Calculated properties

YCu2Zn10 (Fmmm)
functional: r²SCAN
resistivity–mean free path product along the worst axis: 15.3 ×10⁻¹⁶ Ω m²

Sc4AsTe3 (I4/mmm)
functional: r²SCAN
resistivity–mean free path product along the worst axis: 60.4 ×10⁻¹⁶ Ω m²

Y3Pt2Sn3 (Cmcm)
functional: r²SCAN
resistivity–mean free path product along the worst axis: 55.5 ×10⁻¹⁶ Ω m²

La2SnSe (Cmcm)
functional: r2SCAN+rVV10
resistivity–mean free path product along the worst axis: 40.7 ×10⁻¹⁶ Ω m²

Hf2Pd9In (P4/mmm)
functional: r²SCAN
resistivity–mean free path product along the worst axis: 39.4 ×10⁻¹⁶ Ω m²

Ba3Ag2Zn2 (Immm)
functional: r²SCAN
resistivity–mean free path product along the worst axis: 27.0 ×10⁻¹⁶ Ω m²

Y2IrPd (P4/mmm)
functional: r²SCAN
resistivity–mean free path product along the worst axis: 10.9 ×10⁻¹⁶ Ω m²

ZrVAs (I4/mmm)
functional: r²SCAN
resistivity–mean free path product along the worst axis: 22.3 ×10⁻¹⁶ Ω m²

CaLaInSn (Pmmm)
functional: r²SCAN
resistivity–mean free path product along the worst axis: 24.6 ×10⁻¹⁶ Ω m²

CsYbGaTe3 (Cmcm)
functional: r2SCAN+rVV10
resistivity–mean free path product along the worst axis: 731 ×10⁻¹⁶ Ω m²
transport spin polarisation: 31 %

Fe2CoZnC (C2/m)
functional: r²SCAN
resistivity–mean free path product along the worst axis: 54.6 ×10⁻¹⁶ Ω m²

CrAu5 (C2/m)
functional: r²SCAN
resistivity–mean free path product along the worst axis: 19.1 ×10⁻¹⁶ Ω m²

AlCrTiO6 (P42nm)
functional: r2SCAN+U
resistivity–mean free path product along the worst axis: 712 ×10⁻¹⁶ Ω m²
transport spin polarisation: 100 %

GaSb4Te7 (P-3m1)
functional: r2SCAN+rVV10
resistivity–mean free path product along the worst axis: 151 ×10⁻¹⁶ Ω m²

YHfCu10 (Pmmm)
functional: r²SCAN
resistivity–mean free path product along the worst axis: 13.2 ×10⁻¹⁶ Ω m²

Ti3Cr8Al (R3m)
functional: r²SCAN
resistivity–mean free path product along the worst axis: 19.3 ×10⁻¹⁶ Ω m²

CuPt4S8 (R-3m)
functional: r²SCAN
resistivity–mean free path product along the worst axis: 77.4 ×10⁻¹⁶ Ω m²

Ca3Rh2Ga4 (C2/m)
functional: r²SCAN
resistivity–mean free path product along the worst axis: 59.3 ×10⁻¹⁶ Ω m²

MoFeAs (Pnma)
functional: r²SCAN
resistivity–mean free path product along the worst axis: 43.1 ×10⁻¹⁶ Ω m²

CuAu2Zn8 (C2/m)
functional: r²SCAN
resistivity–mean free path product along the worst axis: 13.7 ×10⁻¹⁶ Ω m²

Yb2Zn17 (R-3m)
functional: r²SCAN
resistivity–mean free path product along the worst axis: 16.0 ×10⁻¹⁶ Ω m²

ScMnCoB2 (I-4m2)
functional: r²SCAN
resistivity–mean free path product along the worst axis: 26.1 ×10⁻¹⁶ Ω m²

LaRhN3 (Cmmm)
functional: r²SCAN
resistivity–mean free path product along the worst axis: 44.6 ×10⁻¹⁶ Ω m²

Ti6IrPd (I4/mmm)
functional: r²SCAN
resistivity–mean free path product along the worst axis: 20.8 ×10⁻¹⁶ Ω m²

CaIrSn (P-62m)
functional: r²SCAN
resistivity–mean free path product along the worst axis: 28.1 ×10⁻¹⁶ Ω m²

Pd2Ag2Au7 (Immm)
functional: r²SCAN
resistivity–mean free path product along the worst axis: 16.6 ×10⁻¹⁶ Ω m²

Ca2Pd3Sn (R-3m)
functional: r²SCAN
resistivity–mean free path product along the worst axis: 29.5 ×10⁻¹⁶ Ω m²

Y4Pt2Ga5 (P2/m)
functional: r²SCAN
resistivity–mean free path product along the worst axis: 23.7 ×10⁻¹⁶ Ω m²

PtAu5Zn8 (I-4)
functional: r²SCAN
resistivity–mean free path product along the worst axis: 13.8 ×10⁻¹⁶ Ω m²

BaNiO3-type BaTiS3
functional: r²SCAN
resistivity–mean free path product along the worst axis: 495 ×10⁻¹⁶ Ω m²

Ca5Pd2Ag2 (Cmce)
functional: r²SCAN
resistivity–mean free path product along the worst axis: 26.0 ×10⁻¹⁶ Ω m²

La2CoCuGe4 (Amm2)
functional: r²SCAN
resistivity–mean free path product along the worst axis: 46.5 ×10⁻¹⁶ Ω m²